{"compound": "rhombohedral Bi(0001)/hexagonal WS2(0001) contact", "method": "r2SCAN+rVV10 with HSE06 band edges", "remark": "this method failed a lab check: a barrier's change between two metals on one substrate", "electron barrier [eV]": 0.24, "hole barrier [eV]": 1.27}
{"compound": "HfMgAc2O6", "space_group": "P21/c", "method": "r²SCAN", "energy above hull [meV/atom]": 0.0, "cohesive energy [eV/atom]": 6.84, "density [g/cm³]": 9.12, "formation energy with spin-orbit coupling [eV/atom]": -3.622}
{"compound": "MnFe3(PO4)4", "space_group": "Pmn21", "method": "r2SCAN+U", "mean Bader basin volume (Mn) [Å³]": 8.4, "mean Bader basin volume (Fe) [Å³]": 7.9, "mean Bader basin volume (P) [Å³]": 2.7, "mean Bader basin volume (O) [Å³]": 14.5}
{"compound": "Bi2LiLa", "space_group": "P4/nmm", "method": "GGA-PBEsol", "lowest optical phonon at the zone centre (negative if imaginary) [cm⁻¹]": 45.28}
{"compound": "VAl2O4", "space_group": "Cmcm", "method": "r2SCAN+U", "calculated least direct gap [eV]": 0.68}
{"compound": "Mg2IrH7", "space_group": "R-3m", "method": "r²SCAN", "shear modulus [GPa]": 24.8, "Young's modulus [GPa]": 63.3, "Poisson ratio": 0.28, "density [g/cm³]": 4.07, "hydrostatic bulk modulus [GPa]": 44.0, "universal anisotropy index": 1.6}
{"compound": "ordered Ga0.25Al0.75As0.75P0.25", "space_group": "R3m", "method": "HSE", "calculated smallest direct gap [eV]": 2.044}
{"compound": "Ca3SiS", "space_group": "Imma", "method": "HSE", "formation energy [eV per atom]": -1.06}